monoclinic Rb1 S3 (C2, no. 5) was studied in r2SCAN+rVV10, where its volume of the unit cell equals 475.2 Å³ and its number of atoms in the cell equals 16.
tetragonal Ga1 Rh2 Si1 U1 (P4/nmm, no. 129) was studied in r2SCAN, where its volume of the unit cell (10 atoms) equals 171.0 Å³.
hexagonal Al2 N1 Sn1 (P6_3/mmc, no. 194) was studied in PBEsol, where its volume of the unit cell (8 atoms) equals 120.9 Å³.
Within r2SCAN+U, BiVO3 (P21/c) is found to have a volume of the unit cell of 240.4 Å³, a number of formula units Z of 4 and a volume per atom of 12.02 Å³.
Within rev-vdW-DF2, hexagonal Mo1 S1 Se1 (P6_3mc, no. 186) is found to have a volume of the unit cell (Z = 2) of 116.7 Å³ and a volume per atom of 19.45 Å³.
Within r2SCAN, monoclinic Ag1 O4 S1 (C2/c, no. 15) is found to have a volume of the unit cell of 324.5 Å³ and a number of formula units Z of 4.
tetragonal Cu1 Lu1 O1 Te1 (P4/nmm, no. 129) was studied in LDA+U, where its volume of the unit cell equals 135.6 Å³ and its number of formula units Z equals 2.
MoTeSe (P3m1) was studied in optB88-vdW, where its volume of the unit cell (3 atoms) equals 72.51 Å³ and its volume per atom equals 24.17 Å³.